compound & symmetry & functional & result \\
\hline
La2MnGa10 & I4/mmm & r²SCAN & mean Bader charge on lanthanum atoms 1.44 e; mean Bader charge on manganese atoms 0.17 e; mean Bader charge on gallium atoms -0.31 e \\
RhZn5 intermetallic & Cmmm & r²SCAN & mean Bader charge on rhodium atoms -0.70 e; mean Bader charge on zinc atoms 0.14 e \\
cubic AgNbO3 & - & r²SCAN & mean Bader charge on silver atoms 0.74 e; mean Bader charge on niobium atoms 2.92 e; mean Bader charge on oxygen atoms -1.22 e \\
Rb2Mn2(SO4)3 & P2_13 & r2SCAN+U & mean Bader charge on rubidium atoms 0.91 e; mean Bader charge on manganese atoms 1.66 e; mean Bader charge on sulfur atoms 4.09 e; mean Bader charge on oxygen atoms -1.45 e \\
CaLa12Ni6 intermetallic & Im-3 & r²SCAN & mean Bader charge on calcium atoms 0.77 e; mean Bader charge on lanthanum atoms 0.66 e; mean Bader charge on nickel atoms -1.37 e \\
K2TiF6 & Fm-3m & r²SCAN & mean Bader charge on potassium atoms 0.92 e; mean Bader charge on titanium atoms 2.51 e; mean Bader charge on fluorine atoms -0.72 e \\
strontium rhodium tin arsenide (Sr2Rh4Sn3As) & P-4m2 & r²SCAN & mean Bader charge on strontium atoms 1.42 e; mean Bader charge on rhodium atoms -0.83 e; mean Bader charge on tin atoms 0.28 e; mean Bader charge on arsenic atoms -0.38 e \\
HfRhCuZn intermetallic & I-4m2 & r²SCAN & mean Bader charge on hafnium atoms 1.60 e; mean Bader charge on rhodium atoms -1.17 e; mean Bader charge on copper atoms -0.39 e; mean Bader charge on zinc atoms -0.05 e \\
Pd6AgAu3 & P21/m & r²SCAN & mean Bader charge on palladium atoms 0.03 e; mean Bader charge on silver atoms 0.18 e; mean Bader charge on gold atoms -0.13 e \\
Zr3TiC2Sb2 & P3m1 & r²SCAN & mean Bader charge on zirconium atoms 1.64 e; mean Bader charge on titanium atoms 1.52 e; mean Bader charge on carbon atoms -2.17 e; mean Bader charge on antimony atoms -1.04 e \\
lanthanum hafnium nitride (LaHf2N3) & P-3m1 & r²SCAN & mean Bader charge on lanthanum atoms 1.21 e; mean Bader charge on hafnium atoms 2.24 e; mean Bader charge on nitrogen atoms -1.90 e \\
MnGaAl3 & Imma & r²SCAN & mean Bader charge on manganese atoms -1.40 e; mean Bader charge on gallium atoms -0.48 e \\
scandium selenide (Sc2Se3) & Immm & r²SCAN & mean Bader charge on scandium atoms 1.81 e; mean Bader charge on selenium atoms -1.20 e \\
BaSb2Te4 & Cmcm & r2SCAN+rVV10 & mean Bader charge on barium atoms 1.39 e; mean Bader charge on antimony atoms 0.69 e; mean Bader charge on tellurium atoms -0.70 e \\
yttrium cobalt indium germanide (Y2Co4InGe3) & P-4m2 & r²SCAN & mean Bader charge on yttrium atoms 1.73 e; mean Bader charge on cobalt atoms -0.45 e; mean Bader charge on indium atoms 0.05 e; mean Bader charge on germanium atoms -0.57 e \\
zinc manganese tin fluoride (ZnMnSnF6) & P-31c & r2SCAN+U & mean Bader charge on zinc atoms 1.51 e; mean Bader charge on manganese atoms 1.65 e; mean Bader charge on tin atoms 1.71 e; mean Bader charge on fluorine atoms -0.81 e \\